- trigonal In2SeS2 (P-3m1, #164): DFT-HSE06 (remark: or more) min[E_CB2(k) − E_CB1(k)] for k near the CBM (HSE06) 3 eV